We ran mBEEF on Sr4AsBr5 (space group C2/m) and found that its hole mass (harmonic mean over directions) is 0.983 m_e.
We ran r²SCAN on Ca2PtN2 (space group I4/mmm) and found that its field gradient Vzz (Ca) is 1.51 ×10²¹ V/m², its field gradient's asymmetry (Ca) is 0.12, its quadrupole coupling size (Ca) is 1.49 MHz, its highest NQR line (Ca) is 0.318 MHz, its field gradient Vzz (N) is -2.35 ×10²¹ V/m² and its field gradient's asymmetry (N) is 0.08.
We ran LDA on Na substituting for Mg in LiNbO3-type MgTiO3 (space group R3c) (1 in 8) and found that its net spin moment of the cell is 0.973 μB and its largest spin moment on one atom is 0.130 μB.
When electrons in CdCrO4 (space group Cmcm) is calculated with r2SCAN with spin–orbit coupling, the highest power factor over relaxation time (300 K) is 11 ×10¹⁰ W/(m K² s), the highest power factor over relaxation time (600 K) is 25 ×10¹⁰ W/(m K² s) and the highest power factor over relaxation time (900 K) is 29 ×10¹⁰ W/(m K² s).
We ran r2SCAN+U on MnP3O9 (space group P-1) and found that its mean Bader charge (Mn) is 1.98 e, its mean Bader charge (P) is 3.88 e and its mean Bader charge (O) is -1.51 e.
We ran r²SCAN on Pt2Cu3Ga (space group C2/c) and found that its nearest neighbours (Cu–Cu) is 2.35 Å, its nearest neighbours (Cu–Ga) is 2.38 Å and its nearest neighbours (Pt–Cu) is 2.67 Å.
When La3In2Ga (space group P-3m1) is calculated with r²SCAN, the lattice constant a is 5.504 Å, the lattice constant c is 6.770 Å, the density is 6.694 g/cm³ and the mean distance to the nearest neighbour is 3.341 Å.
We ran r2SCAN+U on Ra2ScUO6 (space group Fm-3m) and found that its volume is 15.9 Å³ per atom.